DFT results

Task: estimate the r2SCAN meta-GGA result for Sc2HfRh5Si2 [P4/mbm].
Answer: field gradient Vzz (Sc) 1.21 ×10²¹ V/m², field gradient's asymmetry (Sc) 0.98, quadrupole coupling size (Sc) 6.41 MHz, highest NQR line (Sc) 1.23 MHz, field gradient Vzz (Hf) -6.05 ×10²¹ V/m² and field gradient's asymmetry (Hf) 0.00

Q: What does r2SCAN meta-GGA give for GaZrSc [P6$_3$/mmc]?
A: The field gradient Vzz (Sc) is 2.28 ×10²¹ V/m², the field gradient's asymmetry (Sc) is 0.02, the quadrupole coupling size (Sc) is 12.1 MHz, the highest NQR line (Sc) is 2.60 MHz, the field gradient Vzz (Zr) is -2.67 ×10²¹ V/m² and the field gradient's asymmetry (Zr) is 0.08.

Q: What does r2SCAN meta-GGA give for TiDyO$_3$Cl [C2/m]?
A: The field gradient Vzz (Ti) is 3.41 ×10²¹ V/m², the field gradient's asymmetry (Ti) is 0.71, the quadrupole coupling size (Ti) is 20.4 MHz, the highest NQR line (Ti) is 4.14 MHz, the field gradient Vzz (Cl) is 0.92 ×10²¹ V/m² and the field gradient's asymmetry (Cl) is 0.79.

Q: What does r²SCAN+U give for CrCsF$_6$ [R$\bar{3}$m]?
A: The field gradient Vzz (Cs) is 1.82 ×10²¹ V/m², the field gradient's asymmetry (Cs) is 0.00, the quadrupole coupling size (Cs) is 0.151 MHz, the highest NQR line (Cs) is 0.032 MHz, the field gradient Vzz (Cr) is -12.5 ×10²¹ V/m² and the field gradient's asymmetry (Cr) is 0.00.

Q: What does r2SCAN meta-GGA give for Hf2ZrAuN [P4/mmm]?
A: The field gradient Vzz (Zr) is -13.4 ×10²¹ V/m² and the field gradient's asymmetry (Zr) is 0.00.

Task: estimate the r²SCAN+rVV10 result for NpAuCsTe$_3$ [Cmcm].
Answer: field gradient Vzz (Cs) 3.89 ×10²¹ V/m², field gradient's asymmetry (Cs) 0.36, quadrupole coupling size (Cs) 0.323 MHz and highest NQR line (Cs) 0.068 MHz

Q: What does r²SCAN+rVV10 give for InScSr$_2$Se$_5$ [Cmc2$_1$]?
A: The field gradient Vzz (Sc) is 0.81 ×10²¹ V/m², the field gradient's asymmetry (Sc) is 0.03, the quadrupole coupling size (Sc) is 4.33 MHz, the highest NQR line (Sc) is 0.929 MHz, the field gradient Vzz (In) is 12.3 ×10²¹ V/m² and the field gradient's asymmetry (In) is 0.77.

Task: estimate the r2SCAN meta-GGA result for Ga$_2$ZnRuSr [P4/mmm].
Answer: field gradient Vzz (Ga) -20.5 ×10²¹ V/m², field gradient's asymmetry (Ga) 0.16, quadrupole coupling size (Ga) 84.9 MHz and highest NQR line (Ga) 42.6 MHz

Q: What does r²SCAN+rVV10 give for NiFr$_2$Po$_2$ [Immm]?
A: The field gradient Vzz (Po) is -54.1 ×10²¹ V/m² and the field gradient's asymmetry (Po) is 0.09.

Task: estimate the r2SCAN meta-GGA result for La4CoGe2 [P21/m].
Answer: field gradient Vzz (Co) -9.44 ×10²¹ V/m², field gradient's asymmetry (Co) 0.24, quadrupole coupling size (Co) 95.9 MHz and highest NQR line (Co) 20.4 MHz

Task: estimate the r²SCAN+rVV10 result for La$_3$Sb$_2$S [Fddd].
Answer: field gradient Vzz (S) -0.65 ×10²¹ V/m², field gradient's asymmetry (S) 0.43, quadrupole coupling size (S) 1.09 MHz and highest NQR line (S) 0.559 MHz

Task: estimate the r2SCAN meta-GGA result for PdLiPSe$_4$ [I4/mcm].
Answer: field gradient Vzz (Se) 38.1 ×10²¹ V/m² and field gradient's asymmetry (Se) 0.84

Q: What does r2SCAN meta-GGA give for CaSn$_3$P$_4$O$_{14}$ [P2$_1$/c]?
A: The field gradient Vzz (Ca) is -4.56 ×10²¹ V/m², the field gradient's asymmetry (Ca) is 0.56, the quadrupole coupling size (Ca) is 4.50 MHz and the highest NQR line (Ca) is 0.932 MHz.

Task: estimate the r2SCAN meta-GGA result for Al$_2$Ga$_9$Zn [P4/mmm].
Answer: field gradient Vzz (Zn) -3.09 ×10²¹ V/m², field gradient's asymmetry (Zn) 0.00, quadrupole coupling size (Zn) 9.10 MHz, highest NQR line (Zn) 2.73 MHz, field gradient Vzz (Al) -1.20 ×10²¹ V/m² and field gradient's asymmetry (Al) 0.00

Task: estimate the r2SCAN meta-GGA result for GaCu$_2$Hf$_2$ [P4/mbm].
Answer: field gradient Vzz (Hf) -24.5 ×10²¹ V/m², field gradient's asymmetry (Hf) 0.42, quadrupole coupling size (Hf) 2000 MHz, highest NQR line (Hf) 421 MHz, field gradient Vzz (Cu) -2.51 ×10²¹ V/m² and field gradient's asymmetry (Cu) 0.97

Q: What does r²SCAN+rVV10 give for KCuHfTe2S [Cmcm]?
A: The field gradient Vzz (K) is 1.16 ×10²¹ V/m², the field gradient's asymmetry (K) is 0.50, the quadrupole coupling size (K) is 1.69 MHz, the highest NQR line (K) is 0.878 MHz, the field gradient Vzz (Cu) is 2.82 ×10²¹ V/m² and the field gradient's asymmetry (Cu) is 0.78.

Task: estimate the r2SCAN meta-GGA result for ordered In$_{0.2}$Ga$_{0.6}$Al$_{0.2}$ [C2/m].
Answer: field gradient Vzz (In) -3.77 ×10²¹ V/m², field gradient's asymmetry (In) 0.96, quadrupole coupling size (In) 70.3 MHz, highest NQR line (In) 10.8 MHz, field gradient Vzz (Al) -1.14 ×10²¹ V/m² and field gradient's asymmetry (Al) 0.27

Q: What does r2SCAN meta-GGA give for LaRhAs [P-6m2]?
A: The field gradient Vzz (As) is -3.59 ×10²¹ V/m², the field gradient's asymmetry (As) is 0.00, the quadrupole coupling size (As) is 27.0 MHz and the highest NQR line (As) is 13.5 MHz.

Q: What does r2SCAN meta-GGA give for In$_3$AgMg$_2$ [Pmm2]?
A: The field gradient Vzz (Ag) is 3.96 ×10²¹ V/m² and the field gradient's asymmetry (Ag) is 0.85.

Q: What does r2SCAN meta-GGA give for Rh$_7$Zr$_4$Si$_6$ [Im$\bar{3}$m]?
A: The field gradient Vzz (Zr) is 17.0 ×10²¹ V/m², the field gradient's asymmetry (Zr) is 0.00, the quadrupole coupling size (Zr) is 72.3 MHz, the highest NQR line (Zr) is 21.7 MHz, the field gradient Vzz (Si) is 1.54 ×10²¹ V/m² and the field gradient's asymmetry (Si) is 0.00.

Task: estimate the r²SCAN+rVV10 result for C$_2$H$_2$Cl$_2$Cu$_2$N$_3$ [Pnna].
Answer: field gradient Vzz (C) -2.12 ×10²¹ V/m², field gradient's asymmetry (C) 0.41, field gradient Vzz (H) 2.90 ×10²¹ V/m², field gradient's asymmetry (H) 0.09, quadrupole coupling size (H) 0.201 MHz and highest NQR line (H) 0.155 MHz

Task: estimate the r²SCAN+U result for WCeBa$_2$O$_6$ [P$\bar{1}$].
Answer: field gradient Vzz (Ba) -3.67 ×10²¹ V/m², field gradient's asymmetry (Ba) 0.70, quadrupole coupling size (Ba) 20.9 MHz, highest NQR line (Ba) 11.3 MHz, field gradient Vzz (W) 8.35 ×10²¹ V/m² and field gradient's asymmetry (W) 0.23

Task: estimate the r2SCAN meta-GGA result for TcTaSi [P$\bar{6}$2m].
Answer: field gradient Vzz (Ta) 19.0 ×10²¹ V/m², field gradient's asymmetry (Ta) 0.16, quadrupole coupling size (Ta) 1456 MHz, highest NQR line (Ta) 311 MHz, field gradient Vzz (Tc) 7.84 ×10²¹ V/m² and field gradient's asymmetry (Tc) 0.40

Task: estimate the r2SCAN meta-GGA result for Pd$_2$Mg$_4$Y [P4$_2$/mnm].
Answer: field gradient Vzz (Y) -4.17 ×10²¹ V/m², field gradient's asymmetry (Y) 0.33, field gradient Vzz (Mg) 1.30 ×10²¹ V/m², field gradient's asymmetry (Mg) 0.31, quadrupole coupling size (Mg) 6.23 MHz and highest NQR line (Mg) 1.84 MHz